Measured properties

compound	unit cell volume (measured) [Å³]
TbPd2P2 (ThCr2Si2 type, I4/mmm, Z = 2, X-ray powder diffraction)	162
Ba2Cu3O4Cl2 (I4/mmm, Z = 2, polycrystal, 298 K, XRD Rietveld refinement)	420.3